Computed values

We ran r²SCAN on Gd2SCl4 (space group C2/c, no. 15) (remark: other calculations of this phase find no net moment) and found that its net magnetic moment is 14.0 μB/formula unit. We ran r²SCAN+rVV10 on orthorhombic-I zirconium oxide (space group Pbca, no. 61) and found that its net magnetic moment is 0.00 μB/formula unit. We ran r²SCAN on AlInLa2O6 (space group R-3, no. 148) and found that its net magnetic moment is 0.00 μB/formula unit. We ran r²SCAN+rVV10 on CuAl2Cl8 (space group P21/c) (remark: the magnetic order is undecided) and found that its net magnetic moment is 1.00 μB/formula unit. We ran r²SCAN+rVV10 on Zr2PTe2 (space group P-3m1, no. 164) and found that its net magnetic moment is 0.00 μB/formula unit. We ran r²SCAN on ZnIr2Fe (space group C2/m, no. 12) and found that its net magnetic moment is 3.82 μB/formula unit. When Ni2AsPO8 (space group Imm2, no. 44) is calculated with GGA-PBEsol (remark: another spin order may be lower), the net magnetic moment is 1.99 μB/formula unit. We ran r²SCANh on Be8Mg7TlS16 (space group P-4, no. 81) and found that its net magnetic moment is 0.00 μB/formula unit. When L11 NiCu (space group R-3m, no. 166) is calculated with LDA (VWN) (remark: doubtful), the net magnetic moment is 0.00 μB/formula unit. When CuEuSF (space group P4/nmm, no. 129) is calculated with GGA-PBEsol, the net magnetic moment is 7.0 μB/formula unit. When Cs3TlI4 (space group R-3m) is calculated with r²SCAN, the net magnetic moment is 0.00 μB/formula unit. When In2SrBaSe5 (space group Cmc21, no. 36) is calculated with r²SCAN, the net magnetic moment is 0.00 μB/formula unit.